Simulation summary

Ga₂Ge₂O₇ [P2₁/c] / DFT-r2SCAN / zz component of the Ga electric-field-gradient tensor in its principal axis system: -5.93 ×10²¹ V/m² / EFG asymmetry parameter η at the Ga site: 0.46 / abs(C_Q) for Ga: 24.5 MHz / maximum gallium nuclear quadrupole resonance (NQR) frequency: 12.7 MHz / zz component of the Ge electric-field-gradient tensor in its principal axis system: -6.89 ×10²¹ V/m² / EFG asymmetry parameter η at the Ge site: 0.62
α-quartz SiO2 [P3221], Hf on Si's site next to interstitial Cu / DFT-HSE06 / association energy (positive = bound) for E_F at the VBM: 0.36 eV / association energy (positive = bound) for E_F at midgap: 0.31 eV / association energy (positive = bound) for neutral pair from neutral constituents: 0.72 eV